Computed values

r2SCAN shifted to the HSE06 gap predicts that Ba2Ru3O8 (C2/m, no. 12) has a refractive index at 589 nm (perpendicular to the bc plane) of 2.22, a refractive index at 589 nm (at 4° from c) of 2.91 and a refractive index at 589 nm (nearly perpendicular to the ac plane) of 3.61.